Calculated properties

Compound & Symmetry & Method & Result \\
\hline
ZnInGaSe$_3$S & P1 & r²SCAN+rVV10 & ∂E$_g$/∂p 51.5 meV/GPa; calculated change in band gap per unit volumetric strain -2.20 eV; calculated volume deformation potential of the minimum direct band gap -2.20 eV; B 42.7 GPa \\
Bi$_6$VO$_8$(PO$_4$)$_2$ & C2 & r²SCAN+U & ∂E$_g$/∂p 32.4 meV/GPa; calculated change in band gap per unit volumetric strain -1.95 eV; calculated volume deformation potential of the minimum direct band gap -1.96 eV; slope of ln(magnetic moment) vs. ln(volume) -0.10; B 60.2 GPa \\
VWF6 & R-3 & r²SCAN+U & ∂E$_g$/∂p -47.6 meV/GPa; calculated change in band gap per unit volumetric strain 1.10 eV; calculated volume deformation potential of the minimum direct band gap 1.28 eV; slope of ln(magnetic moment) vs. ln(volume) 0.00; B 23.1 GPa \\
HgCdSe$_2$ & P$\bar{4}$m2 & r²SCAN+rVV10 & ∂E$_g$/∂p 31.8 meV/GPa; calculated change in band gap per unit volumetric strain -1.71 eV; calculated volume deformation potential of the minimum direct band gap -1.71 eV; B 53.7 GPa \\
Na7Al3O8 & P-1 & r2SCAN meta-GGA & ∂E$_g$/∂p 63.2 meV/GPa; calculated change in band gap per unit volumetric strain -4.24 eV; calculated volume deformation potential of the minimum direct band gap -4.23 eV; B 67.0 GPa \\
CdZnO$_2$ & Cmc2$_1$ & r2SCAN meta-GGA & ∂E$_g$/∂p 9.9 meV/GPa; calculated change in band gap per unit volumetric strain -1.31 eV; calculated volume deformation potential of the minimum direct band gap -1.51 eV; B 133 GPa \\
Ba2P2Se6 & R-3 & r²SCAN+rVV10 & ∂E$_g$/∂p -70.8 meV/GPa; calculated change in band gap per unit volumetric strain 2.26 eV; calculated volume deformation potential of the minimum direct band gap 3.62 eV; B 31.9 GPa \\
HgCd$_3$Te$_4$ & P$\bar{4}$m2 & r²SCAN+rVV10 & ∂E$_g$/∂p 67.6 meV/GPa; calculated change in band gap per unit volumetric strain -2.90 eV; calculated volume deformation potential of the minimum direct band gap -2.90 eV; B 42.9 GPa \\